First-principles data

## SrHf(BO3)2 (R-3)
r²SCAN results
volume of the unit cell (hexagonal axes, Z = 3): 364.2 Å³

## RbLiGeF6 (P312)
GGA-PBEsol results
unit-cell volume: 140.1 Å³
number of atoms in the cell: 9

## BaFe2O4 (I422)
GGA-PBE results
unit cell volume: 224.7 Å³
number of formula units Z: 2

## CaHF (Pmmn)
HSE results
cell volume: 81.36 Å³
number of formula units Z: 2